[r2SCAN+rVV10] La5P4Te (Immm): plasma frequency along the a axis = 2.84 eV, ħω_p,b = 3.11 eV, Drude plasma frequency for E ∥ c = 2.32 eV, largest plasma energy ħω_p along any direction = 3.11 eV